{"formula": "LiFeF4", "sg": "Pnc2", "xc": "r2SCAN+U", "density [g/cm³]": 3.60, "energy above competing phases [meV/atom]": 7}
{"formula": "VSnSe4", "sg": "C2/m", "case": "sheet, 2 layers", "xc": "PBE+D3(BJ)", "cleavage energy [J/m²]": 0.46}
{"formula": "Cs₂Ba₃SiCl₄", "sg": "Immm", "xc": "HSEsol", "formation energy [eV per atom]": -1.79}
{"formula": "Li₂SnTeO₆", "sg": "Pnn2", "xc": "DFT (r2SCAN)", "mean electron effective mass [electron masses]": 0.46}